Within r²SCAN, La3Cu4Ga2 in C2/m, monoclinic is found to have an energy above hull of 36 meV/atom, a cohesive energy of 4.04 eV/atom, a states at Fermi level of 0.73 per eV per atom, an unenhanced Sommerfeld coefficient of 15.57 mJ/(mol K²) and a density of 7.08 g/cm³.

SrAg4As2 in P42/mnm, tetragonal was studied in r²SCAN, where its energy above hull equals 7 meV/atom, its cohesive energy equals 3.12 eV/atom, its states at Fermi level equals 0.16 per eV per atom, its unenhanced Sommerfeld coefficient equals 2.59 mJ/(mol K²) and its density equals 7.70 g/cm³.

Ti6Co5Rh in Immm, orthorhombic was studied in r²SCAN, where its energy above hull equals 1 meV/atom, its cohesive energy equals 5.24 eV/atom, its states at Fermi level equals 0.64 per eV per atom, its unenhanced Sommerfeld coefficient equals 18.0 mJ/(mol K²) and its density equals 6.96 g/cm³.

Within r²SCAN, Mn6Ga2C in P4/mmm, tetragonal is found to have an energy above hull of 1 meV/atom, a cohesive energy of 3.79 eV/atom, a states at Fermi level of 0.50 per eV per atom, an unenhanced Sommerfeld coefficient of 10.62 mJ/(mol K²) and a density of 6.69 g/cm³.

Mg3ZrPt4 in P4/mmm was studied in r²SCAN, where its energy above hull equals 48 meV/atom, its cohesive energy equals 5.13 eV/atom, its states at Fermi level equals 0.33 per eV per atom, its unenhanced Sommerfeld coefficient equals 6.16 mJ/(mol K²), its density equals 12.15 g/cm³ and its formation energy with spin-orbit coupling equals -0.904 eV/atom.

V4Rh in C2/m, monoclinic was studied in r²SCAN, where its energy above hull equals 54 meV/atom, its cohesive energy equals 5.08 eV/atom, its states at Fermi level equals 0.69 per eV per atom, its unenhanced Sommerfeld coefficient equals 8.20 mJ/(mol K²) and its density equals 7.70 g/cm³.

Within r²SCAN, Ce3Tb5N8 in R-3m, rhombohedral is found to have an energy above hull of 8 meV/atom, a states at Fermi level of 0.38 per eV per atom, an unenhanced Sommerfeld coefficient of 14.4 mJ/(mol K²), a density of 8.93 g/cm³ and a net moment without the 4f moments of Tb of 0.00 μB per formula unit.

Within r²SCAN, La7Mg in Fm-3m is found to have an energy above hull of 16 meV/atom, a cohesive energy of 3.68 eV/atom, a states at Fermi level of 1.00 per eV per atom, an unenhanced Sommerfeld coefficient of 18.96 mJ/(mol K²) and a density of 5.91 g/cm³.

Within r²SCAN, BaIrSi3 in I4mm, tetragonal is found to have an energy above hull of 66 meV/atom, a cohesive energy of 5.19 eV/atom, a states at Fermi level of 0.34 per eV per atom, an unenhanced Sommerfeld coefficient of 4.00 mJ/(mol K²), a density of 7.09 g/cm³ and a formation energy with spin-orbit coupling of -0.553 eV/atom.

Ti10AuSb5 in I422 was studied in r²SCAN, where its energy above hull equals 0.0 meV/atom, its cohesive energy equals 4.50 eV/atom, its states at Fermi level equals 0.64 per eV per atom, its unenhanced Sommerfeld coefficient equals 24.3 mJ/(mol K²), its density equals 7.28 g/cm³ and its formation energy with spin-orbit coupling equals -0.573 eV/atom.

Within r²SCAN, Rh5Ir2Pt in I4/mmm is found to have an energy above hull of 1 meV/atom, a cohesive energy of 5.93 eV/atom, a states at Fermi level of 1.11 per eV per atom, an unenhanced Sommerfeld coefficient of 20.88 mJ/(mol K²), a density of 16.19 g/cm³ and a formation energy with spin-orbit coupling of -0.043 eV/atom.

Within r²SCAN, SrZr5N7 in Cmcm, orthorhombic is found to have an energy above hull of 0.0 meV/atom, a cohesive energy of 6.70 eV/atom, a states at Fermi level of 0.13 per eV per atom, an unenhanced Sommerfeld coefficient of 3.9 mJ/(mol K²) and a density of 6.19 g/cm³.